YHf2N3 (Immm) by DFT (r2SCAN) → unscreened Drude ħω_p 7.13 eV, minimum unscreened plasma energy over polarizations 6.78 eV, lowest plasmon frequency 2.83 eV, spectral width of the transmission window above the plasmon 0.27 eV, plasmonic quality factor −ε1/ε2 at 633 nm 7.4, total solar absorptance of an opaque surface 18 %
Ba2AlSn2 (Ibam) by DFT (r2SCAN) → unscreened Drude ħω_p 2.68 eV, minimum unscreened plasma energy over polarizations 1.31 eV, lowest plasmon frequency 10.60 eV, total solar absorptance of an opaque surface 59 %, luminous transmittance T_lum for a 10 nm thin film 35 %, width of the energy range where the principal components of Re ε differ in sign 0.00 eV
Y2Ru2Zn15 (#166) by DFT (r2SCAN) → unscreened Drude ħω_p 2.74 eV, minimum unscreened plasma energy over polarizations 2.46 eV, lowest plasmon frequency 14.09 eV, plasmonic quality factor −ε1/ε2 at 633 nm 0.34, total solar absorptance of an opaque surface 34 %, luminous transmittance T_lum for a 10 nm thin film 21 %
Pu3Al (#221) by DFT (r2SCAN) → unscreened Drude ħω_p 3.18 eV, lowest plasmon frequency 11.74 eV, plasmonic quality factor −ε1/ε2 at 633 nm 0.18, total solar absorptance of an opaque surface 39 %, luminous transmittance T_lum for a 10 nm thin film 18 %, average interband ε₂ between 800 and 2500 nm 41
AcRhSbO (#129) by DFT (r2SCAN) → unscreened Drude ħω_p 3.24 eV, minimum unscreened plasma energy over polarizations 0.25 eV, lowest plasmon frequency 13.89 eV, total solar absorptance of an opaque surface 61 %, luminous transmittance T_lum for a 10 nm thin film 40 %, width of the energy range where the principal components of Re ε differ in sign 0.42 eV
PtZnSn (#62) by DFT (r2SCAN) → unscreened Drude ħω_p 6.41 eV, minimum unscreened plasma energy over polarizations 6.05 eV, lowest plasmon frequency 14.53 eV, plasmonic quality factor −ε1/ε2 at 633 nm 1.7, total solar absorptance of an opaque surface 26 %, luminous transmittance T_lum for a 10 nm thin film 44 %
AgCu2MnS4 (#121) by DFT (r2SCAN) → unscreened Drude ħω_p 2.69 eV, minimum unscreened plasma energy over polarizations 2.60 eV, lowest plasmon frequency 1.75 eV, spectral width of the transmission window above the plasmon 0.00 eV, total solar absorptance of an opaque surface 55 %, luminous transmittance T_lum for a 10 nm thin film 63 %
HfZr2Ga9 (#123) by DFT (r2SCAN) → unscreened Drude ħω_p 7.47 eV, lowest plasmon frequency 15.16 eV, plasmonic quality factor −ε1/ε2 at 633 nm 0.47, total solar absorptance of an opaque surface 29 %, luminous transmittance T_lum for a 10 nm thin film 24 %, width of the energy range where the principal components of Re ε differ in sign 0.00 eV